DFT results

Calculations on NdRu2Si2 (I4/mmm) with r2SCAN meta-GGA yield an energy above hull of 0.0 meV/atom, a states at Fermi level of 0.41 per eV per atom, an unenhanced Sommerfeld coefficient of 4.85 mJ/(mol K²) and a density of 7.73 g/cm³.

With r²SCAN, harmonic, at constant volume, we obtain for delta′-strontium metasilicate (SrSiO3) a harmonic heat capacity at 298 K by r2SCAN of 87.0 J/(mol K). When SrSiO3 (C2/c) is measured, the heat capacity is 88.5 J/(mol K) (298 K).

Calculations on As4Sc3Ti (R-3m) with r²SCAN, harmonic, at constant volume yield a harmonic heat capacity at 298 K by r2SCAN of 185.6 J/(mol K).

With PBEsol+DMFT, we obtain for Cr3Se4 (R-3) an electronic heat capacity coefficient γ of 12.012 mJ/(mol K²).

Calculations on CaGaNi2Sc (Imm2) with r2SCAN meta-GGA yield an energy above hull of 107 meV/atom, a cohesive energy of 4.06 eV/atom, a states at Fermi level of 0.74 per eV per atom, an unenhanced Sommerfeld coefficient of 8.70 mJ/(mol K²) and a density of 5.21 g/cm³.

With r2SCAN meta-GGA, we obtain for GePRh2Sr (I4mm) an energy above hull of 19 meV/atom, a cohesive energy of 4.95 eV/atom, a states at Fermi level of 0.39 per eV per atom, an unenhanced Sommerfeld coefficient of 4.55 mJ/(mol K²) and a density of 6.89 g/cm³.

Calculations on Cd2MgSe3 (P-3m1) with DFT (PBEsol) yield a lowest optical phonon at the zone centre (negative if imaginary) of 46.94 cm⁻¹, a mean linear thermal expansion coefficient at 300 K of 20.75 10⁻⁶/K, a thermal expansion coefficient across the c axis at 300 K of 20.37 10⁻⁶/K, a thermal expansion coefficient along the c axis at 300 K of 21.50 10⁻⁶/K, a mean Grüneisen parameter at 300 K of 2.328 and a heat capacity at constant pressure at 300 K of 151.32 J/(mol K).

Calculations on CuO2Pd (R-3m) with PBEsol+DMFT yield an electronic heat capacity coefficient γ of 20.004 mJ/(mol K²).

Calculations on ZnS2O6·6H2O (P-1) with r²SCAN+rVV10 yield a vibrational entropy (50 K) of 54 J/(mol K), a vibrational entropy (100 K) of 135 J/(mol K), a vibrational entropy (200 K) of 289 J/(mol K), a vibrational entropy (298 K) of 418 J/(mol K), a vibrational entropy (600 K) of 716 J/(mol K) and a vibrational entropy (1000 K) of 977 J/(mol K).

With r2SCAN meta-GGA, we obtain for LaZn5 (Cmmm) an energy above hull of 248 meV/atom, a cohesive energy of 1.98 eV/atom, a states at Fermi level of 0.38 per eV per atom, an unenhanced Sommerfeld coefficient of 5.40 mJ/(mol K²) and a density of 6.78 g/cm³.

Calculations on Ag2Fe2Se6Ti (P-31m) with PBEsol+DMFT yield an electronic heat capacity coefficient γ of 33.30 mJ/(mol K²).

Calculations on Ir2RhTi4 (R-3m) with r2SCAN meta-GGA yield an energy above hull of 39 meV/atom, a cohesive energy of 6.30 eV/atom, a states at Fermi level of 0.54 per eV per atom, an unenhanced Sommerfeld coefficient of 8.96 mJ/(mol K²), a density of 9.94 g/cm³ and a formation energy with spin-orbit coupling of -0.808 eV/atom.

With r2SCAN meta-GGA, we obtain for DyNaO8Pd6 (Pm-3) a vibrational entropy (50 K) of 21 J/(mol K), a vibrational entropy (100 K) of 88 J/(mol K), a vibrational entropy (200 K) of 227 J/(mol K), a vibrational entropy (298 K) of 344 J/(mol K), a vibrational entropy (600 K) of 589 J/(mol K) and a vibrational entropy (1000 K) of 784 J/(mol K).

Calculations on IrMnTe4 (P2/m) with r²SCAN+rVV10 yield an energy above hull of 40 meV/atom, a cohesive energy of 3.85 eV/atom, a states at Fermi level of 0.36 per eV per atom, an unenhanced Sommerfeld coefficient of 5.10 mJ/(mol K²), a density of 8.26 g/cm³ and a formation energy with spin-orbit coupling of -0.334 eV/atom.

With r2SCAN meta-GGA, we obtain for AsNi2 (Cmc2_1) an energy above hull of 10 meV/atom, a cohesive energy of 4.30 eV/atom, a states at Fermi level of 0.34 per eV per atom, an unenhanced Sommerfeld coefficient of 2.37 mJ/(mol K²) and a density of 8.72 g/cm³.

Calculations on AgNbO4Sr (C2/c) with PET-MAD, harmonic, on a structure that the potential relaxed and DFT didn't yield a ratio of the lowest phonon gap's upper edge to its lower (1 if there is no gap) by a learned potential of 1.13, a zero-point energy by a learned potential of 56.4 meV per atom and a vibrational entropy at 298 K by a learned potential of 179.9 J/(mol K).

With r²SCAN+rVV10, we obtain for OP3Sr6 (Cmc2_1) an energy above hull of 93 meV/atom, a cohesive energy of 4.01 eV/atom, a states at Fermi level of 0.23 per eV per atom, an unenhanced Sommerfeld coefficient of 5.5 mJ/(mol K²) and a density of 3.42 g/cm³.

Calculations on the (11-20) surface plane of Be6NiZn (R-3m) (d_slab = 3.7 Å) with PBEsol+DMFT yield an electronic heat capacity coefficient γ of 9.400 mJ/(mol K²).

With r2SCAN meta-GGA, we obtain for CoPt2 (I4/mmm) an energy above hull of 0.0 meV/atom, a cohesive energy of 5.52 eV/atom, a states at Fermi level of 0.63 per eV per atom, an unenhanced Sommerfeld coefficient of 4.47 mJ/(mol K²), a density of 17.73 g/cm³ and a formation energy with spin-orbit coupling of -0.134 eV/atom.

Calculations on AlSiZr2 (Pmmn) with r2SCAN meta-GGA yield an energy above hull of 27 meV/atom, a cohesive energy of 5.69 eV/atom, a states at Fermi level of 0.48 per eV per atom, an unenhanced Sommerfeld coefficient of 4.48 mJ/(mol K²) and a density of 5.25 g/cm³.

With r²SCAN, harmonic, at constant volume, we obtain for BeHgTe2 (I-42d) a harmonic heat capacity at 298 K by r2SCAN of 91.2 J/(mol K).

With r²SCAN+U, we obtain for CrO6RuSn (P4_2nm) a vibrational entropy (50 K) of 4.5 J/(mol K), a vibrational entropy (100 K) of 26.1 J/(mol K), a vibrational entropy (200 K) of 87.3 J/(mol K), a vibrational entropy (298 K) of 144.9 J/(mol K), a vibrational entropy (600 K) of 276.3 J/(mol K) and a vibrational entropy (1000 K) of 384.3 J/(mol K).

With r2SCAN meta-GGA, we obtain for NiRh2Ru3 (P-1) an energy above hull of 70 meV/atom, a cohesive energy of 5.67 eV/atom, a states at Fermi level of 1.10 per eV per atom, an unenhanced Sommerfeld coefficient of 15.54 mJ/(mol K²) and a density of 11.96 g/cm³.

With r2SCAN meta-GGA, we obtain for Mn2S4Ti (C2/m) a vibrational entropy (50 K) of 14.7 J/(mol K), a vibrational entropy (100 K) of 58.1 J/(mol K), a vibrational entropy (200 K) of 141.4 J/(mol K), a vibrational entropy (298 K) of 202.3 J/(mol K), a vibrational entropy (600 K) of 318.5 J/(mol K) and a vibrational entropy (1000 K) of 406.7 J/(mol K).